Calculated properties

Calculations on RaMg₂Sb₂ (P-3m1) with HSE06 hybrid DFT yield a calculated band gap of 1.42 eV.

Calculations on lithium tantalate (Pnma) (at 12 GPa) with HSE06 hybrid DFT yield a calculated band gap of 4.76 eV. Measurements on LiTaO3 (R3c) at ambient pressure find a band gap of 4.8 eV.

Calculations on MgV₂O₂F₆ (P1) with r2SCAN+U yield a calculated band gap of 1.51 eV.

Calculations on α-AgSbS2 (C2/c) with HSE06 hybrid DFT yield a calculated band gap of 2.12 eV. In the lab, it shows a band gap of 1.7 eV (miargyrite).

With AM05, we obtain for CoFe₂Cu₂ (P2/m) a calculated band gap of 0.00 eV.

Calculations on YPS (Pnma) with HSE06 hybrid DFT yield a calculated band gap of 0.90 eV.

Calculations on SnGeO₄ (I-4m2) (at 15 GPa) with DSH yield a calculated band gap of 5.28 eV.

With r2SCAN meta-GGA, we obtain for YZn₂Ga (Amm2) a calculated band gap of 0.00 eV.